At the r²SCAN+U level, BaMnF4 in Cmc21 shows a total spin moment of 0.00 μB/formula unit. According to BEEF-vdW, IrRuO3 in Pm-3m (remark: doubtful; another spin order may be lower) has a total spin moment of 1.71 μB/formula unit. According to r²SCAN+rVV10, Y2ZrGeSe6 in P-1 has a total spin moment of 0.00 μB/formula unit. According to r²SCAN+rVV10, MgZnNiPtS₄ in No. 105 has a total spin moment of 0.00 μB/formula unit. According to r2SCAN, Tm₃Pt₅ in No. 63 (remark: 4f moments left out) has a total spin moment of 0.00 μB/formula unit. At the PBE+U level, HgCoV₃O₁₀ in No. 12 (remark: another spin order may be lower) shows a total spin moment of 4.00 μB/formula unit. According to r²SCAN+D3(BJ)+SOC, VSTe in No. 187 (remark: another spin order may be lower) has a total spin moment of 1.13 μB/formula unit. At the PBEsol level, V₂Co₃ in No. 139 (remark: doubtful; another spin order may be lower) shows a total spin moment of 1.78 μB/formula unit.